DFT results

When −1%-strained AlP with one Ge atom knocked off its site is calculated with VASP (LDA), the displacement threshold is 10.8 eV, the energy of the Frenkel pair is 6.59 eV, the barrier against return is 0.860 eV and the pair's relaxation volume is -0.781 Å³.